First-principles data

According to r2SCAN, the La-Rh-Al compound LaRhAl₁₁ in #12 has a volume of the unit cell of 445.9 Å³ and a number of formula units Z of 2.